According to r²SCAN, Sc₂(CN₂)₃ (C2/m) has a dimensionless Fröhlich coupling strength for electrons of 2.49, an electron polaron binding energy of 167 meV, a polaron effective mass m*p (electron) of 2.0 m0, a Fröhlich coupling constant α for holes of 2.62, a polaron binding energy for holes of 178 meV and a polaronic hole mass of 2.7 m0.
According to r²SCAN, SrRhSi₂ (R3̄m) has a reflectivity for light of wavelength 450 nm of 35 %, a reflectivity for light of wavelength 550 nm of 38 %, a reflectivity for light of wavelength 633 nm of 40 % and a reflectivity for light of wavelength 650 nm of 40 %.
According to r²SCAN, antiperovskite Fe₃RhN has a magnetic moment on the iron atom of 2.74 Bohr magnetons, a magnetic moment on the rhodium atom of 1.01 Bohr magnetons and a magnetic moment on the nitrogen atom of 0.05 Bohr magnetons.
According to LDA, ScTi2Al4 (I4/mmm) has a density of states within about 0.4 eV of the Fermi energy of 0.917 states/eV per atom.
At the r2SCAN+rVV10 level, Ba₅Bi₃F (Pnma) shows a rigidity modulus of 17 GPa and a modulus of elasticity in tension of 43 GPa.
At the HSE level, a Cd₂HgO₃(010) slab (Imm2) (10.8 Å slab) shows a theoretical minimum direct band gap of 0.978 eV.
At the r2SCAN+U and HSE06 level, beta-NiC₂O₄ shows a frequency of the most intense IR-active phonon of 1616 1/cm, an intensity of the strongest infrared line of 2586 km/mol, a total IR intensity of 4146 km/mol and a largest ωLO among the polar modes of 1767 1/cm.
At the r²SCAN level, Cs₃B₆H₁₂Se₄Br (P6₃mc) shows a Br 4p PDOS per atom integrated over occupied states of 5.8 and an occupied Br 4p band center relative to the valence band maximum of -0.63 eV.
At the r2SCAN+rVV10 with HSE06 band edges level, a cubic LaZn (110) contact on rhombohedral LaAlO₃ (112̄0) (remark: this method failed a lab check: a barrier's change between two metals on one substrate) shows a Schottky barrier height for electrons of 0.82 eV and a Schottky barrier height for holes of 4.42 eV.
At the r²SCAN level, Nb2MoIn (P4/mmm) shows a principal component of the electric field gradient at the niobium site of -2.65 ×10²¹ V/m², a quadrupole asymmetry parameter for niobium of 0.00, an absolute value of the nuclear quadrupole coupling constant of niobium of 20.5 MHz, a frequency of the uppermost Nb NQR line of 3.42 MHz, a principal component of the electric field gradient at the molybdenum site of 7.99 ×10²¹ V/m² and a quadrupole asymmetry parameter for molybdenum of 0.00.
At the r²SCAN level, Y₅CuS₄ (C2/m) shows a worst-axis ρ0λ of 35.5 ×10⁻¹⁶ Ω m².
At the r2SCAN+rVV10 level, amorphous Zn₂₅.₉Sn₉.₉In₇.₃O₅₆.₈ (remark: a learned potential made the glass) shows a material density of 6.170 g/cc, a modulus of elasticity in tension of 104.087 GPa, a mean coordination of the cations of 4.831, a bond length averaged over all bonds of 2.040 Å and a ΔEf of -1.658 eV/atom.
At the r²SCAN level, Hf₂Ta₂Ir (I4/mmm) shows a DOS at the Fermi level (SOC included) of 0.92 per eV per atom and a SOC-corrected cohesive energy of 7.11 eV/atom.
According to r²SCAN, a NdCuIn(101̄0) slab (P6̄2m) (Nd termination above Cu) has an E_surf of 1.25 J/m2.
According to r2SCAN+rVV10, Fm-3m LaMg3(100) on Pnna GeAsSe(001) (remark: this method failed a lab check: work of separation) has a W_sep of 1.88 J/m2.
According to r2SCAN+rVV10, a HfW₂O₈(0001) slab (P3̄m1) (O termination above W, from the bulk band edges) has a VBM depth below vacuum of 9.40 eV.
According to WC, Ir substituting for In in zinc-blende InP (F-43m) (1 in 16) (remark: doubtful: the moment doesn't fit the electron count, so bands are partly filled on this k-mesh) has a total spin moment per cell of 0.592 Bohr magnetons and a maximum spin magnetic moment on a single atom of 0.179 Bohr magnetons.
At the r²SCAN level, luzonite Cu₃AsS₄ shows a net magnetic moment μ of 0.00 μ_B/atom.
According to r2SCAN+U, Sr₃YNi₂O₈ (Amm2) has a principal component of the electric field gradient at the yttrium site of -7.59 ×10²¹ V/m² and a quadrupole asymmetry parameter for yttrium of 0.06.
According to r²SCAN, La6UO12 (R-3) has a theoretical minimum direct band gap of 2.234 eV.
At the r²SCAN level, the (001) surface of Y4CoCu3 (Pmm2) shows an E_surf of 0.93 J/m2.
At the r²SCAN level, GdBiCu₂O₂S₂ (P4mm) shows an absolute value of the nuclear quadrupole coupling constant of bismuth of 174 MHz, a frequency of the uppermost Bi NQR line of 29.1 MHz, a principal component of the electric field gradient at the copper site of -1.22 ×10²¹ V/m², a quadrupole asymmetry parameter for copper of 0.67, an absolute value of the nuclear quadrupole coupling constant of copper of 6.47 MHz and a frequency of the uppermost Cu NQR line of 3.47 MHz.
At the r2SCAN with HSE06 band edges level, C replacing As in MgCdSi₂As₄ (I4̄) shows an acceptor ionization energy (−1/0) of 0.03 eV and a trap depth Ec − Et (−1/0) of 1.85 eV.
According to r2SCAN with HSE06 band edges, the Rh₃Se₈/4H-SiC (0001) interface (remark: this method failed its lab check) has a Schottky barrier height for electrons of 0.74 eV and a Schottky barrier height for holes of 2.40 eV.
At the HSE level, a Pb₉O₄Br₁₀(110) slab (P4/n) (half a layer of Br termination above PbBr, from the bulk band edges) shows a VBM depth below vacuum of 7.08 eV.
At the r²SCAN level, YZn2In (Pmma) shows an average Bader charge of Y of 1.53 e, an average Bader charge of Zn of -0.37 e and an average Bader charge of In of -0.78 e.
According to HSE, K₃BeF₅ (I4/mcm) has a theoretical band-gap energy of 8.64 eV.
At the r2SCAN+rVV10 level, KZnInCl₄ (P2₁/m) shows an absolute value of the nuclear quadrupole coupling constant of zinc of 3.35 MHz, a frequency of the uppermost Zn NQR line of 0.946 MHz, a principal component of the electric field gradient at the indium site of -1.63 ×10²¹ V/m², a quadrupole asymmetry parameter for indium of 0.04, an absolute value of the nuclear quadrupole coupling constant of indium of 30.4 MHz and a frequency of the uppermost In NQR line of 5.06 MHz.
According to r²SCAN, an alpha2-Ti₃Al(101̄0) slab (2 Ti termination above TiAl) has an E_surf of 2.21 J/m2.
At the r²SCAN level, Mg₂Ge₃O₈ (C2/m) shows a bandgap pressure coefficient αP of 52.7 meV/GPa, a theoretical band-gap deformation potential dE_g/d ln V of -8.36 eV, a theoretical dE_g^dir/d ln V of -7.75 eV and a bulk modulus B of 158 GPa.
According to r²SCAN, the (011) surface of LaCuS2 (P21/c) (ending in Cu over S) has a Δz of surface Cu (positive away from the slab center) of -0.63 Å.
According to r²SCAN, BaCu₂As₂ (I4/mmm) has a rigidity modulus of 29.3 GPa, a modulus of elasticity in tension of 76.0 GPa, a transverse contraction ratio of 0.30, a D_calc of 6.61 g/cc and a bulk modulus B of 60.3 GPa.